WRuRhPt (Pmmm, no. 47); PET-OMat-S (machine-learned potential); volume of the conventional unit cell (4 atoms) 58.73 Å³
K₅CsS₆ (Amm2, no. 38); PET-OMAD-S (machine-learned potential); volume of the conventional unit cell 743.3 Å³; number of formula units Z 2; volume per atom 30.97 Å³
MoCuAl₂ (P4/mmm, no. 123); DFT (LDA); volume of the conventional unit cell (Z = 1) 54.01 Å³; volume per atom 13.50 Å³
ordered W₀.₂₅Mo₀.₇₅N (P3m1, no. 156); PET-OMat-S (machine-learned potential); volume of the conventional unit cell (16 atoms) 162.2 Å³; volume per atom 10.14 Å³
ZnBeSe₂ (P3m1, no. 156); DFT (r2SCAN); volume of the conventional unit cell (4 atoms) 79.84 Å³
Ca₃Si₄ (P2₁/m, no. 11); DFT (r2SCAN); volume of the conventional unit cell (14 atoms) 316.0 Å³
Pu₂Pt₂Sn (P4/mbm, no. 127); DFT (r2SCAN); volume of the conventional unit cell (Z = 2) 227.0 Å³
LuMn₂Ge₂ (I4/mmm, no. 139); DFT (r2SCAN); volume of the conventional unit cell 175.3 Å³; number of formula units Z 2; volume per atom 17.53 Å³